Simulation summary

r2SCAN+U run on tetragonal NiAsO4 (#109) finished: rms displacement along one axis at 0 K (Ni) = 0.034 Å, rms displacement along one axis at 0 K (As) = 0.033 Å, rms displacement along one axis at 0 K (O) = 0.052 Å